- Au$_4$Pd$_2$Sr (space group I4/mmm, tetragonal): r²SCAN bare Drude plasma energy 3.83 eV, lowest principal unscreened plasma frequency 3.06 eV, plasmonic figure of merit −ε′/ε″ at 633 nm 0.27, percentage of solar radiation absorbed by an opaque slab 41 %, visible light transmittance of a 10 nm film 29 %, spectral extent of optical hyperbolicity 0.00 eV
- Ga$_3$PtSc$_2$ (space group Fmmm, orthorhombic): r²SCAN bare Drude plasma energy 3.85 eV, lowest principal unscreened plasma frequency 2.75 eV, energy of the lowest plasmon mode 13.88 eV, percentage of solar radiation absorbed by an opaque slab 44 %, visible light transmittance of a 10 nm film 22 %, spectral extent of optical hyperbolicity 0.00 eV
- Ag$_5$Te$_2$Se$_2$ (space group C2/m, monoclinic): r2SCAN+rVV10 bare Drude plasma energy 2.44 eV, lowest principal unscreened plasma frequency 1.29 eV, energy of the lowest plasmon mode 12.75 eV, percentage of solar radiation absorbed by an opaque slab 61 %, visible light transmittance of a 10 nm film 41 %, spectral extent of optical hyperbolicity 0.00 eV
- Sc5CCl8 (space group C2/m): r²SCAN bare Drude plasma energy 1.92 eV, lowest principal unscreened plasma frequency 0.29 eV, energy of the lowest plasmon mode 1.63 eV, width of the transparent region above the plasmon frequency 0.14 eV, percentage of solar radiation absorbed by an opaque slab 73 %, visible light transmittance of a 10 nm film 60 %
- Ir1 O6 Sr2 Zr1 (space group I4/m): r²SCAN bare Drude plasma energy 1.97 eV, lowest principal unscreened plasma frequency 1.90 eV, energy of the lowest plasmon mode 0.95 eV, width of the transparent region above the plasmon frequency 1.94 eV, percentage of solar radiation absorbed by an opaque slab 81 %, visible light transmittance of a 10 nm film 94 %
- ZnPt$_6$Pd$_2$ (space group P4$_2$/mnm, tetragonal): r²SCAN bare Drude plasma energy 4.89 eV, lowest principal unscreened plasma frequency 4.64 eV, plasmonic figure of merit −ε′/ε″ at 633 nm 1.0, percentage of solar radiation absorbed by an opaque slab 23 %, visible light transmittance of a 10 nm film 21 %, spectral extent of optical hyperbolicity 0.00 eV
- Ga$_4$ZnIr$_3$Sr$_2$ (space group P$\bar{4}$m2, tetragonal): r²SCAN bare Drude plasma energy 4.16 eV, lowest principal unscreened plasma frequency 3.22 eV, energy of the lowest plasmon mode 13.60 eV, plasmonic figure of merit −ε′/ε″ at 633 nm 0.33, percentage of solar radiation absorbed by an opaque slab 36 %, visible light transmittance of a 10 nm film 27 %
- Hg$_3$Li (space group P6$_3$/mmc, hexagonal): r²SCAN bare Drude plasma energy 6.58 eV, lowest principal unscreened plasma frequency 6.08 eV, plasmonic figure of merit −ε′/ε″ at 633 nm 0.62, percentage of solar radiation absorbed by an opaque slab 25 %, visible light transmittance of a 10 nm film 17 %, average interband ε₂ between 800 and 2500 nm 36